{"compound": "LiH3SO", "space_group": "C2/m", "method": "rVV10", "conventional cell volume (Z = 4) [Å³]": 278.5}
{"compound": "Ca2CrVO6", "space_group": "C2/m", "method": "MACE-MPA-0+D3(BJ) (machine-learned potential)", "conventional cell volume [Å³]": 220.2, "number of atoms in the cell": 20, "volume per atom [Å³]": 11.01}
{"compound": "PbSnBr4", "space_group": "Pmn21", "method": "optB86b-vdW", "conventional cell volume (12 atoms) [Å³]": 362.2}
{"compound": "ScHfCo4", "space_group": "F-43m", "method": "SCAN", "conventional cell volume [Å³]": 307.0, "number of atoms in the cell": 24, "volume per atom [Å³]": 12.79}
{"compound": "CsScSe2", "space_group": "R-3m", "method": "GGA-PBEsol", "conventional cell volume (hexagonal axes, 12 atoms) [Å³]": 338.1, "volume per atom [Å³]": 28.18}
{"compound": "Sr3GaN3", "space_group": "P63/m", "method": "r²SCAN", "conventional cell volume (Z = 2) [Å³]": 268.4}
{"compound": "In4TeSe2S", "space_group": "P3m1", "method": "r2SCAN+rVV10", "conventional cell volume (8 atoms) [Å³]": 242.6}
{"compound": "Pt2TlIn", "space_group": "P-6m2", "method": "r²SCAN", "conventional cell volume (Z = 1) [Å³]": 84.08, "volume per atom [Å³]": 21.02}
{"compound": "Zr5Al2C3", "space_group": "R-3m", "method": "GGA-PBEsol", "conventional cell volume (hexagonal axes, 30 atoms) [Å³]": 485.5}
{"compound": "BaIrO3", "space_group": "Pm-3m", "method": "B3LYP", "conventional cell volume (Z = 1) [Å³]": 67.15}
{"compound": "MnTiIrO6", "space_group": "Pna21", "method": "r2SCAN+U", "conventional cell volume (Z = 4) [Å³]": 362.9}
{"compound": "CsGaO2", "space_group": "C2/m", "method": "GGA-PBEsol", "conventional cell volume [Å³]": 116.2, "number of formula units Z": 2}
{"compound": "MnTiVO4", "space_group": "Cm", "method": "MACE-MPA-0 (machine-learned potential)", "conventional cell volume [Å³]": 159.0, "number of formula units Z": 2, "volume per atom [Å³]": 11.36}
{"compound": "CsAlTiO4", "space_group": "Imm2", "method": "r²SCAN", "conventional cell volume (Z = 4) [Å³]": 515.2}
{"compound": "TlBO3", "space_group": "R-3c", "method": "r²SCAN", "conventional cell volume (hexagonal axes, Z = 6) [Å³]": 345.9}
{"compound": "KSbS", "space_group": "P21/m", "method": "MACE-MPA-0 (machine-learned potential)", "conventional cell volume [Å³]": 216.2, "number of atoms in the cell": 6}